DFT results

crystal; symmetry; system; theory; calculated energy gap [eV]; measured
NaGeSb; P63mc; +2% biaxial strain in the (0001) plane; r2SCAN+SOC; 0.00; -
wurtzite-stannite copper zinc silicon sulfide; -; -; HISS; 3.25; band gap = 2.97 eV (wurtz-stannite, 300 K, indirect)